With r²SCAN+rVV10, we obtain for Cs1 Sb1 Te3 Zn1 (Cmcm, No. 63) a mean Cs Bader volume of 38.9 Å3, a mean Zn Bader volume of 16.5 Å3, a mean Sb Bader volume of 24.3 Å3 and a mean Te Bader volume of 43.8 Å3.

Calculations on Cs2SBr6 (Fm-3m) with r²SCAN+rVV10 yield a mean Cs Bader volume of 35.6 Å3, a mean S Bader volume of 14.1 Å3 and a mean Br Bader volume of 35.0 Å3.